First-principles data

formula & space group & functional & result \\
\hline
Cs7KTl4Mn4Br12Cl12 & C2 & r2SCAN+rVV10 & rigidity modulus 8 GPa; E-modulus 22 GPa \\
Zr2Zn2C & R-3m & r2SCAN & rigidity modulus 55.9 GPa; E-modulus 141 GPa; Poisson coefficient 0.26; mass per unit volume 6.53 g/cm3; bulk modulus (K) 91.7 GPa; elastic anisotropy index Aᵁ 2.3 \\